Computed values

Q: What does r2SCAN+rVV10 give for a rhombohedral MgAl2Se4(0001)/fluorite CaF2(111) junction?
A: The work of interfacial separation is 0.327 J m⁻², the d_min (film–substrate) is 3.35 Å and the interface dipole is -0.299 eV.

Q: What does r2SCAN+rVV10 give for a C15 ZrW2(100)/cubic MnSe(100) junction (remark: this method failed a lab check: work of separation)?
A: The work of interfacial separation is 3.19 J m⁻².

Task: estimate the r2SCAN+rVV10 result for Pm-3m CuAu3(111) on P63/mmc Mg(0001).
Answer: work of interfacial separation 2.45 J m⁻², d_min (film–substrate) 2.59 Å and contact potential difference Φ(film) − Φ(substrate) 1.31 eV

Task: estimate the r2SCAN+rVV10 result for P63/mmc K3Sb(10-10) on I-42d CuGaSe2(101).
Answer: work of interfacial separation 0.677 J m⁻², d_min (film–substrate) 2.60 Å and interface dipole -2.06 eV

Task: estimate the r2SCAN+rVV10 result for Sb(0001) on Li2O(111) (antifluorite structure) (remark: this method failed a lab check: a work of adhesion's change between two substrates).
Answer: work of separation (WoS) 0.28 J m⁻², Wad (capped at 2γ_metal) 0.28 J m⁻² and θc 94 °

Q: What does r2SCAN+rVV10 give for F-43m TiPtSn(110) on C2/m SrBi2O4(100), fit 2?
A: The work of interfacial separation is 1.36 J m⁻², the d_min (film–substrate) is 1.77 Å and the interface dipole is 2.08 eV.

Q: What does r2SCAN+rVV10 give for P-3m1 MgCl2(0001) on R-3 CrCl3(0001)?
A: The work of interfacial separation is 0.219 J m⁻², the d_min (film–substrate) is 3.67 Å and the interface dipole is -0.0375 eV.

Task: estimate the r2SCAN+rVV10 result for the Pd(111)–O-ended PdCoO2(0001) interface.
Answer: work of separation (WoS) 2.81 J m⁻², Wad (capped at 2γ_metal) 2.81 J m⁻², θc 61 ° and separation between the metal and substrate slabs 2.05 Å

Task: estimate the r2SCAN+rVV10 result for a rhombohedral NaHoS2(10-14)/cubic RbF(100) junction.
Answer: work of interfacial separation 0.734 J m⁻², d_min (film–substrate) 2.25 Å and interface dipole 3.01 eV

Q: What does r2SCAN+rVV10 give for P42/mnm IrO2(100) on Pna21 MgGeN2(010) (remark: this method failed a lab check: work of separation)?
A: The work of interfacial separation is 2.48 J m⁻².

Q: What does r2SCAN+rVV10 give for a cubic InP(110)/cubic Bi4Si3O12(110) junction?
A: The work of interfacial separation is 0.558 J m⁻², the d_min (film–substrate) is 1.63 Å and the interface dipole is 0.0959 eV.

Task: estimate the r2SCAN+rVV10 result for a rutile IrO2(100)/tetragonal CdSnAs2(101) junction (remark: this method failed a lab check: work of separation).
Answer: work of interfacial separation 1.02 J m⁻²

Q: What does r2SCAN+rVV10 give for a rock-salt PaN(111)/cubic SiC2N4(111) junction (remark: this method failed a lab check: work of separation)?
A: The work of interfacial separation is 2.03 J m⁻².

Task: estimate the r2SCAN+rVV10 result for P212121 BaGeO3(001) on F-43m GaP(110).
Answer: work of interfacial separation 0.889 J m⁻², d_min (film–substrate) 2.00 Å and interface dipole -2.45 eV

Q: What does r2SCAN+rVV10 give for a hexagonal Ta2GaC(0001)/tetragonal PtS(101) junction (remark: this method failed a lab check: work of separation)?
A: The work of interfacial separation is 3.55 J m⁻².

Task: estimate the r2SCAN+rVV10 result for a tetragonal TiAlN2(001) [rock salt (100)]/hexagonal CuI(10-10) junction (remark: this method failed a lab check: work of separation).
Answer: work of interfacial separation 0.84 J m⁻²